rhenium pentachloride (space group P2_1/c, no. 14) was studied in r2SCAN+rVV10, where its electron occupation of the 5d subshell per rhenium atom equals 4.9, its barycentre of the filled part of the Re 5d band referenced to the Fermi energy equals -4.05 eV, its electron occupation of the 3p subshell per chlorine atom equals 5.2 and its barycentre of the filled part of the Cl 3p band referenced to the Fermi energy equals -3.25 eV. Within DFT (r2SCAN), Bi2 Pd2 Te1 (space group Cmc2_1, no. 36) is found to have an electron occupation of the 5s subshell per tellurium atom of 1.9, a barycentre of the filled part of the Te 5s band referenced to the Fermi energy of -11.68 eV, an electron occupation of the 5p subshell per tellurium atom of 4.2 and a barycentre of the filled part of the Te 5p band referenced to the Fermi energy of -3.52 eV. TiIr2Pd (space group P4/mmm) was studied in DFT (r2SCAN), where its electron occupation of the 3d subshell per titanium atom equals 2.8, its barycentre of the filled part of the Ti 3d band referenced to the Fermi energy equals -2.73 eV, its electron occupation of the 5d subshell per iridium atom equals 7.9, its barycentre of the filled part of the Ir 5d band referenced to the Fermi energy equals -3.22 eV, its electron occupation of the 4d subshell per palladium atom equals 9.1 and its barycentre of the filled part of the Pd 4d band referenced to the Fermi energy equals -4.08 eV. Within DFT (r2SCAN), Li1 Nb10 O18 (space group P2_1/c, no. 14) is found to have an electron occupation of the 4d subshell per niobium atom of 3.0, a barycentre of the filled part of the Nb 4d band referenced to the Fermi energy of -4.70 eV, an electron occupation of the 2p subshell per oxygen atom of 4.9 and a barycentre of the filled part of the O 2p band referenced to the Fermi energy of -5.83 eV. Nb2 Pt1 V1 (space group P4_2/mmc, no. 131) was studied in DFT (r2SCAN), where its electron occupation of the 4d subshell per niobium atom equals 4.3, its barycentre of the filled part of the Nb 4d band referenced to the Fermi energy equals -2.47 eV, its electron occupation of the 3d subshell per vanadium atom equals 3.8, its barycentre of the filled part of the V 3d band referenced to the Fermi energy equals -1.46 eV, its electron occupation of the 5d subshell per platinum atom equals 8.7 and its barycentre of the filled part of the Pt 5d band referenced to the Fermi energy equals -4.40 eV. Within DFT (r2SCAN), C1 Co1 Cu1 Y2 (space group P4/mmm, no. 123) is found to have an electron occupation of the 2p subshell per carbon atom of 3.4 and a barycentre of the filled part of the C 2p band referenced to the Fermi energy of -3.53 eV. S8 Tl2 U3 (space group C2/m, no. 12) was studied in r2SCAN+rVV10, where its electron occupation of the 3p subshell per sulfur atom equals 4.4 and its barycentre of the filled part of the S 3p band referenced to the Fermi energy equals -2.80 eV. Within DFT (r2SCAN), Ac1 Cl1 Cr1 O4 (space group C2/m, no. 12) is found to have an electron occupation of the 3p subshell per chlorine atom of 5.4, a DOS-weighted average of E − E_VBM over occupied Cl 3p states of -0.78 eV, an electron occupation of the 2p subshell per oxygen atom of 4.6 and a DOS-weighted average of E − E_VBM over occupied O 2p states of -2.77 eV. Ce3Y2ThS6 (space group C2/m) was studied in DFT (r2SCAN), where its electron occupation of the 5d subshell per cerium atom equals 2.1, its electron occupation of the 4f subshell per cerium atom equals 1.3, its barycentre of the filled part of the Ce 4f band referenced to the Fermi energy equals -0.47 eV, its electron occupation of the 4d subshell per yttrium atom equals 2.0, its electron occupation of the 6d subshell per thorium atom equals 2.8 and its electron occupation of the 5f subshell per thorium atom equals 0.6. Nb1 Ti1 Zn1 (space group Fmm2, no. 42) was studied in DFT (r2SCAN), where its electron occupation of the 3d subshell per titanium atom equals 3.0, its barycentre of the filled part of the Ti 3d band referenced to the Fermi energy equals -1.38 eV, its electron occupation of the 4d subshell per niobium atom equals 4.5, its barycentre of the filled part of the Nb 4d band referenced to the Fermi energy equals -1.83 eV, its electron occupation of the 3d subshell per zinc atom equals 9.9 and its barycentre of the filled part of the Zn 3d band referenced to the Fermi energy equals -7.30 eV. La3 Rh1 Sb1 (space group Pnma, no. 62) was studied in r2SCAN+rVV10, where its electron occupation of the 5s subshell per antimony atom equals 1.5, its barycentre of the filled part of the Sb 5s band referenced to the Fermi energy equals -9.36 eV, its electron occupation of the 5p subshell per antimony atom equals 3.7 and its barycentre of the filled part of the Sb 5p band referenced to the Fermi energy equals -2.60 eV. Au3 Ca2 Ga1 Ge4 (space group P-4m2, no. 115) was studied in DFT (r2SCAN), where its electron occupation of the 4s subshell per germanium atom equals 1.6, its barycentre of the filled part of the Ge 4s band referenced to the Fermi energy equals -8.71 eV, its electron occupation of the 4p subshell per germanium atom equals 3.2 and its barycentre of the filled part of the Ge 4p band referenced to the Fermi energy equals -3.57 eV. Within DFT (r2SCAN), Ag1 Ir2 O6 (space group P-31m, no. 162) is found to have an electron occupation of the 4d subshell per silver atom of 9.6, a barycentre of the filled part of the Ag 4d band referenced to the Fermi energy of -2.72 eV, an electron occupation of the 5d subshell per iridium atom of 6.4, a barycentre of the filled part of the Ir 5d band referenced to the Fermi energy of -4.45 eV, an electron occupation of the 2p subshell per oxygen atom of 4.8 and a barycentre of the filled part of the O 2p band referenced to the Fermi energy of -4.45 eV. Within DFT (r2SCAN), As4 Ni3 Sc1 Sr2 (space group P-4m2, no. 115) is found to have an electron occupation of the 3d subshell per scandium atom of 1.9, a barycentre of the filled part of the Sc 3d band referenced to the Fermi energy of -2.16 eV, an electron occupation of the 3d subshell per nickel atom of 8.9, a barycentre of the filled part of the Ni 3d band referenced to the Fermi energy of -1.72 eV, an electron occupation of the 4s subshell per arsenic atom of 1.7 and a barycentre of the filled part of the As 4s band referenced to the Fermi energy of -11.27 eV. Within r2SCAN+rVV10, O19 Ta6 Te2 (space group P6_3/m, no. 176) is found to have an electron occupation of the 5d subshell per tantalum atom of 2.3, a DOS-weighted average of E − E_VBM over occupied Ta 5d states of -3.96 eV, an electron occupation of the 5s subshell per tellurium atom of 1.4, a DOS-weighted average of E − E_VBM over occupied Te 5s states of -7.47 eV, an electron occupation of the 5p subshell per tellurium atom of 1.8 and a DOS-weighted average of E − E_VBM over occupied Te 5p states of -4.28 eV. Sc3ZnGa2 (space group P-3m1) was studied in DFT (r2SCAN), where its electron occupation of the 4p subshell per gallium atom equals 2.7 and its barycentre of the filled part of the Ga 4p band referenced to the Fermi energy equals -2.46 eV. Au1 Ba1 Ga2 Sn1 (space group I4mm, no. 107) was studied in DFT (r2SCAN), where its electron occupation of the 5p subshell per barium atom equals 5.9, its barycentre of the filled part of the Ba 5p band referenced to the Fermi energy equals -13.67 eV, its electron occupation of the 5d subshell per gold atom equals 9.6, its barycentre of the filled part of the Au 5d band referenced to the Fermi energy equals -4.95 eV, its electron occupation of the 4s subshell per gallium atom equals 1.4 and its barycentre of the filled part of the Ga 4s band referenced to the Fermi energy equals -5.80 eV. Cl4 Cs2 F2 Os1 (space group I4/mmm, no. 139) was studied in r2SCAN+rVV10, where its electron occupation of the 5p subshell per cesium atom equals 6.0, its DOS-weighted average of E − E_VBM over occupied Cs 5p states equals -7.67 eV, its electron occupation of the 5d subshell per osmium atom equals 5.8, its DOS-weighted average of E − E_VBM over occupied Os 5d states equals -3.66 eV, its electron occupation of the 3p subshell per chlorine atom equals 5.5 and its DOS-weighted average of E − E_VBM over occupied Cl 3p states equals -3.31 eV. Bi2 O1 Sr4 (space group I4mm, no. 107) was studied in r2SCAN+rVV10, where its electron occupation of the 6s subshell per bismuth atom equals 1.8, its DOS-weighted average of E − E_VBM over occupied Bi 6s states equals -9.78 eV, its electron occupation of the 6p subshell per bismuth atom equals 4.9, its DOS-weighted average of E − E_VBM over occupied Bi 6p states equals -1.22 eV, its electron occupation of the 2p subshell per oxygen atom equals 5.4 and its DOS-weighted average of E − E_VBM over occupied O 2p states equals -3.25 eV. Dy1 Ga1 Pt1 (space group Pnma, no. 62) was studied in DFT (r2SCAN), where its electron occupation of the 5d subshell per dysprosium atom equals 2.1, its barycentre of the filled part of the Dy 5d band referenced to the Fermi energy equals -2.89 eV, its electron occupation of the 5d subshell per platinum atom equals 8.9, its barycentre of the filled part of the Pt 5d band referenced to the Fermi energy equals -3.71 eV, its electron occupation of the 4s subshell per gallium atom equals 1.2 and its barycentre of the filled part of the Ga 4s band referenced to the Fermi energy equals -6.84 eV. Within r2SCAN+rVV10, Ag2 Br8 Ir1 K1 (space group P-1, no. 2) is found to have an electron occupation of the 4p subshell per bromine atom of 5.3 and a barycentre of the filled part of the Br 4p band referenced to the Fermi energy of -2.50 eV. Within r2SCAN+U, Cr1 O3 V1 (space group P1, no. 1) is found to have an electron occupation of the 3d subshell per chromium atom of 4.1, a DOS-weighted average of E − E_VBM over occupied Cr 3d states of -3.18 eV, an electron occupation of the 3d subshell per vanadium atom of 3.1, a DOS-weighted average of E − E_VBM over occupied V 3d states of -2.48 eV, an electron occupation of the 2p subshell per oxygen atom of 5.0 and a DOS-weighted average of E − E_VBM over occupied O 2p states of -4.64 eV. Sc4Nb2N3S3 (space group C2/c) was studied in DFT (r2SCAN), where its electron occupation of the 3d subshell per scandium atom equals 1.6, its barycentre of the filled part of the Sc 3d band referenced to the Fermi energy equals -3.85 eV, its electron occupation of the 4d subshell per niobium atom equals 3.8, its barycentre of the filled part of the Nb 4d band referenced to the Fermi energy equals -3.39 eV, its electron occupation of the 2p subshell per nitrogen atom equals 4.2 and its barycentre of the filled part of the N 2p band referenced to the Fermi energy equals -5.09 eV. H6 Pt1 Pu1 (space group R-3m, no. 166) was studied in DFT (r2SCAN), where its electron occupation of the 6d subshell per plutonium atom equals 1.8, its barycentre of the filled part of the Pu 6d band referenced to the Fermi energy equals -5.67 eV, its electron occupation of the 5f subshell per plutonium atom equals 5.7, its barycentre of the filled part of the Pu 5f band referenced to the Fermi energy equals -0.68 eV, its electron occupation of the 5d subshell per platinum atom equals 8.7 and its barycentre of the filled part of the Pt 5d band referenced to the Fermi energy equals -6.00 eV. Within r2SCAN+U, Mo1 Nb3 O24 P6 (space group R3, no. 146) is found to have an electron occupation of the 2p subshell per oxygen atom of 5.0 and a DOS-weighted average of E − E_VBM over occupied O 2p states of -4.64 eV. Bi2 Sb2 Sc5 (space group Cmce, no. 64) was studied in DFT (r2SCAN), where its electron occupation of the 5s subshell per antimony atom equals 1.6, its barycentre of the filled part of the Sb 5s band referenced to the Fermi energy equals -10.27 eV, its electron occupation of the 5p subshell per antimony atom equals 3.9 and its barycentre of the filled part of the Sb 5p band referenced to the Fermi energy equals -3.57 eV. Within r2SCAN+rVV10, K2PbPuSe4 (space group P2/m) is found to have an electron occupation of the 5f subshell per plutonium atom of 5.1, a DOS-weighted average of E − E_VBM over occupied Pu 5f states of -1.48 eV, an electron occupation of the 4p subshell per selenium atom of 4.7 and a DOS-weighted average of E − E_VBM over occupied Se 4p states of -1.88 eV. As6 La2 Sr3 U1 (space group C2/m, no. 12) was studied in r2SCAN+rVV10, where its electron occupation of the 4s subshell per arsenic atom equals 1.6, its DOS-weighted average of E − E_VBM over occupied As 4s states equals -9.28 eV, its electron occupation of the 4p subshell per arsenic atom equals 4.1 and its DOS-weighted average of E − E_VBM over occupied As 4p states equals -1.26 eV. Within DFT (r2SCAN), alpha-potassium octahydrotriborate is found to have an electron occupation of the 3p subshell per potassium atom of 6.0, a DOS-weighted average of E − E_VBM over occupied K 3p states of -11.63 eV, an electron occupation of the 2p subshell per boron atom of 2.6, a DOS-weighted average of E − E_VBM over occupied B 2p states of -2.04 eV, an electron occupation of the 1s subshell per hydrogen atom of 0.9 and a DOS-weighted average of E − E_VBM over occupied H 1s states of -2.72 eV. thorium oxyselenide (space group P4/nmm, no. 129) was studied in DFT (r2SCAN), where its electron occupation of the 4p subshell per selenium atom equals 4.5 and its DOS-weighted average of E − E_VBM over occupied Se 4p states equals -1.99 eV. Within r2SCAN+rVV10, C6H7N3O2 (space group P2_1/c, no. 14) is found to have an electron occupation of the 2p subshell per nitrogen atom of 3.3 and a DOS-weighted average of E − E_VBM over occupied N 2p states of -6.24 eV. Within DFT (r2SCAN), Cs1 O8 Ru1 S2 (space group R-3, no. 148) is found to have an electron occupation of the 2p subshell per oxygen atom of 4.9 and a DOS-weighted average of E − E_VBM over occupied O 2p states of -4.88 eV.